Calculated properties

Y2RhAl3 (P63/mmc); DFT (r2SCAN); mean Bader basin volume V_Bader of Y: 16.2 Å³; mean Bader basin volume V_Bader of Rh: 31.1 Å³; mean Bader basin volume V_Bader of Al: 17.3 Å³
Pu2Ti2O5S2 (I4/mmm); DFT (r2SCAN); mean Bader basin volume V_Bader of Pu: 17.0 Å³; mean Bader basin volume V_Bader of Ti: 7.5 Å³; mean Bader basin volume V_Bader of O: 14.4 Å³; mean Bader basin volume V_Bader of S: 22.3 Å³
Tb3SbO7 (Cmcm); DFT (r2SCAN); mean Bader basin volume V_Bader of Tb: 13.8 Å³; mean Bader basin volume V_Bader of Sb: 9.0 Å³; mean Bader basin volume V_Bader of O: 13.8 Å³
lanthanum silver aluminum selenide (La2AgAlSe5) (Cmc21); r2SCAN+rVV10; mean Bader basin volume V_Bader of Ag: 19.3 Å³; mean Bader basin volume V_Bader of La: 21.6 Å³; mean Bader basin volume V_Bader of Al: 6.3 Å³; mean Bader basin volume V_Bader of Se: 30.6 Å³
Ag-Au-Bi compound Ag5Au6Bi (Immm); DFT (r2SCAN); mean Bader basin volume V_Bader of Ag: 16.2 Å³; mean Bader basin volume V_Bader of Au: 19.8 Å³; mean Bader basin volume V_Bader of Bi: 21.0 Å³
C8H9I3O2Te (P-1); r2SCAN+rVV10; mean Bader basin volume V_Bader of C: 10.1 Å³; mean Bader basin volume V_Bader of H: 6.8 Å³; mean Bader basin volume V_Bader of O: 14.3 Å³; mean Bader basin volume V_Bader of Te: 28.8 Å³; mean Bader basin volume V_Bader of I: 47.1 Å³
C2H8Li2N8O8 (C2/c); r2SCAN+rVV10; mean Bader basin volume V_Bader of Li: 3.1 Å³; mean Bader basin volume V_Bader of C: 4.9 Å³; mean Bader basin volume V_Bader of O: 16.1 Å³; mean Bader basin volume V_Bader of N: 10.5 Å³; mean Bader basin volume V_Bader of H: 2.0 Å³
Y2PtAl6 (P-3m1); DFT (r2SCAN); mean Bader basin volume V_Bader of Y: 16.3 Å³; mean Bader basin volume V_Bader of Pt: 33.6 Å³; mean Bader basin volume V_Bader of Al: 17.3 Å³
Cs2OsO3 (P63/mmc); r2SCAN+rVV10; mean Bader basin volume V_Bader of Cs: 38.5 Å³; mean Bader basin volume V_Bader of Os: 29.1 Å³; mean Bader basin volume V_Bader of O: 19.0 Å³
CaHgTi2O6 (C2/c); DFT (r2SCAN); mean Bader basin volume V_Bader of Ca: 12.3 Å³; mean Bader basin volume V_Bader of Hg: 21.5 Å³; mean Bader basin volume V_Bader of Ti: 7.8 Å³; mean Bader basin volume V_Bader of O: 15.8 Å³
RbGd2CuSeS3 (Cmcm); DFT (r2SCAN); mean Bader basin volume V_Bader of Rb: 25.6 Å³; mean Bader basin volume V_Bader of Gd: 17.1 Å³; mean Bader basin volume V_Bader of Cu: 14.0 Å³; mean Bader basin volume V_Bader of Se: 31.6 Å³; mean Bader basin volume V_Bader of S: 30.7 Å³
strontium indium nitride (Sr4InN) (Cmcm); r2SCAN+rVV10; mean Bader basin volume V_Bader of Sr: 25.2 Å³; mean Bader basin volume V_Bader of In: 73.5 Å³; mean Bader basin volume V_Bader of N: 21.9 Å³